First-principles data

With r2SCAN + SOC, we obtain for TlBa₂Cr₂F₁₁ (I4/mmm, No. 139) an orbital moment per Cr atom (M ∥ c) of -0.025 μB and a μ_orb of Cr (spins ∥ a) of -0.026 μB.
With r2SCAN, we obtain for NaSnF5 (C2/c) a hull distance of 0.0 meV atom⁻¹, a crystal binding energy relative to isolated atoms of 4.07 eV/atom, a crystallographic density Dx of 3.59 g/cm3 and a formation energy per atom including spin-orbit coupling of -2.822 eV/atom.
With r2SCAN, we obtain for La2Pd3AuP4 (P-4m2) a calculated band gap with SOC of 0.00 eV.
With LAK, we obtain for xenotime YPO4 (I41/amd) a formation energy from the elements of -3.3 eV/atom.
Calculations on Ti3CoPt (P21/m) with r2SCAN yield a V/N of 15 A^3/atom.
With r2SCAN, we obtain for SrNiRuP2 (I-4m2) an average partial charge on strontium by Bader partitioning of 1.43 e, an average partial charge on nickel by Bader partitioning of 0.13 e, an average partial charge on ruthenium by Bader partitioning of -0.11 e and an average partial charge on phosphorus by Bader partitioning of -0.72 e.
With r2SCAN, we obtain for HfZrB (P2₁/m, No. 11) (P21/m order with 64% unlike pairs) a formation energy from the elements of -0.5 eV/atom.
With r2SCAN shifted to the HSE06 gap, we obtain for Li3IrH6 (Pnma) a direct optical absorption onset E_onset at 1 μm⁻¹ of 4.61 eV, a calculated blueshift of the absorption onset from the bandgap of 0.45 eV, a direct optical absorption onset E_onset at 10 μm⁻¹ of 5.33 eV, a direct absorption coefficient at 589 nm of 0.00 per μm and an ideal PCE at 0.5 μm absorber thickness (direct transitions only) of 0.0 %.
With SevenNet-0 (machine-learned potential), we obtain for BeO₂ (Pa-3, No. 205) a V/N of 7 A^3/atom.
Calculations on K2NiF4-type Ba₂SnO₄ (+3% shear strain between [001] and [100]) with PBEsol0 yield a lowest zone-center optical phonon frequency (negative if imaginary) of 91.96 cm-1.
Calculations on BaMgO₄ (C2, No. 5) with LDA yield a conduction-band effective mass of 1.18 mₑ.
With r2SCAN, we obtain for Fe₂CoPdN (P4/mmm, No. 123) an imaginary dielectric function ε2 (interband only) at 3 eV of 15 and an imaginary dielectric function ε2 (interband only) at 5 eV of 9.0.
Calculations on V₂OF₅ (P1, No. 1) with r2SCAN+U yield a hull distance of 0.0 meV atom⁻¹ and a crystallographic density Dx of 3.52 g/cm3.
Calculations on ordered Mg₀.₇₅Zn₀.₂₅O (Pmmm, No. 47) (at 600 K) with r2SCAN yield a cubic anharmonic force as a percentage of the harmonic force at classical thermal displacements of 19, a four-phonon share of heat-carrying phonon scattering in per cent of 16 and a percentage contribution of tunneling to thermal conductivity of 10.
With r2SCAN, we obtain for Si₃C (P-3m1, No. 164) (+1% uniaxial strain along [11-20]) a lowest zone-center optical phonon frequency (negative if imaginary) of 97.97 cm-1.
With r2SCAN, we obtain for ErBO3 (C2/c) (at 600 K) a lattice heat conductivity of 3.1 W m-1 K-1, an isotopically pure κph of 3.1 W m-1 K-1, a lattice thermal conductivity at a grain size of 100 nm of 2.3 W m-1 K-1, a lattice thermal diffusivity of 0.92 mm²/s, a heat capacity at constant volume (Cv) of 3.36 MJ/(m³ K) and a heat-capacity-weighted relative anharmonic linewidth (% of phonon frequency) of 4.4.
Calculations on Sr2GeCl6 (P21/c) with r2SCAN+rVV10 yield a conduction-band effective mass of 1.90 mₑ.
With r2SCAN+rVV10, we obtain for C₁₂H₃₂N₂O₂₀P₄Sn₆ (P-1, No. 2) an average partial charge on nitrogen by Bader partitioning of -1.08 e, an average partial charge on hydrogen by Bader partitioning of 0.22 e, an average partial charge on tin by Bader partitioning of 1.46 e, an average partial charge on carbon by Bader partitioning of 0.04 e, an average partial charge on phosphorus by Bader partitioning of 3.78 e and an average partial charge on oxygen by Bader partitioning of -1.46 e.
Calculations on Al3BN2P2 (Cm) (on the lattice of Al3BN2As2) with PET-OMat-S (machine-learned potential) yield a lowest zone-center optical phonon frequency (negative if imaginary) of 155.7 cm-1.
With r2SCAN, we obtain for SrC2 (Pmna) a formation energy from the elements of 0.0 eV/atom. When SrC2 (tetragonal, I4/mmm) is measured, the formation enthalpy is -75 kJ/mol (298.15 K).
With r2SCAN, we obtain for Cr₂NiRh₆ (C2/m, No. 12) a Cr-3d N(EF) per eV per Cr atom of 0.86, a Ni-3d N(EF) per eV per Ni atom of 1.03 and a Rh-4d N(EF) per eV per Rh atom of 0.81.
With r2SCAN, we obtain for Co₂TiS₄ (P-3m1, No. 164) a modulus of elasticity in shear of 15 GPa and a Young's modulus E of 39 GPa.
With r2SCAN+rVV10, we obtain for Ca₂MnSbO₆ (C2/m, No. 12) (+1.2% shear strain between [001] and [010]) (remark: not the ground state) a total magnetic moment per atom of 0.4 Bohr magnetons per atom.
Calculations on Tl₄Al₃Si₃O₁₂F (P-43n, No. 218) (temperature: 300) with Boltzmann equation in the hybrid HSE06 yield an average lattice thermal conductivity at 300 K from the Boltzmann transport equation (HSE06) of 1.58 W m-1 K-1, a lattice thermal conductivity along the least conductive direction at 300 K (BTE, HSE06) of 1.58 W m-1 K-1, an anisotropy factor κ_lat(max)/κ_lat(min) at T = 300 K from the BTE with the HSE06 hybrid functional of 1.00, a mean relative phonon linewidth at 300 K (HSE06) of 4.9 % and a proportion of κ_lat carried by interband phonon tunnelling at 300 K in HSE06 of 37 %.